Simulation summary

We ran r²SCAN on Cr3CuS4Te [Pna2_1, #33] and found that its transport spin polarization for the optimal current direction is 0.00 %, its maximum altermagnetic spin splitting is 0.00 eV, its average AM spin splitting is 0.000 eV and its E(lowest non-altermagnetic order) − E(lowest altermagnetic order) is -2.4 meV per magnetic atom.
When copper molybdate [P2_1, #4] is calculated with r²SCAN+U (remark: not an altermagnet), the transport spin polarization for the optimal current direction is 0.00 %, the maximum altermagnetic spin splitting is 0.00 eV and the average AM spin splitting is 0.000 eV.